DFT results

When SiO2 (space group C2) is calculated with CHGNet 0.3.0+D3(BJ) (machine-learned potential), the conventional cell volume is 409.8 Å³ and the number of formula units Z is 8.